Calculated properties

We ran DFT-r2SCAN on spinel ZnFe2O4 (space group Fd-3m) and found that its largest atomic moment is 3.90 μB, its magnetisation is 0.00 T and its lead of parallel spins over the best other order is -34 meV per magnetic atom. Experimentally, ZnFe2O4 (Fd-3m) has an ordered moment of 4 μB (spinel, for Fe, extrapolated to 0 K). Experimentally, ZnFe2O4 (spinel, Fd-3m) has a saturation magnetisation of 0.319 T (film, nanostructure, sputtered, annealed 200 C in air, nanocrystalline, cation-disordered, field in plane).

We ran r2SCAN0 on chalcopyrite manganese germanium diarsenide and found that its theoretical least direct gap is 2.70 eV.

We ran DFT-r2SCAN on VFe₂Rh₃ (space group Cmmm, No. 65) and found that its volume is 13.4 Å³ per atom.

When GdSi on GaAs(001) is calculated with DFT-r2SCAN, the interface energy is -0.90 J/m².